DFT results

Q: What does r2SCAN+rVV10 give for La2NiTiO6 (#148) (remark: not the ground state)?
A: The magnetic moment is 2.0 μB/formula unit.

Task: estimate the DFT (PBE) result for Ba2CrNbO6 (#225).
Answer: net moment per formula unit 0.00 μB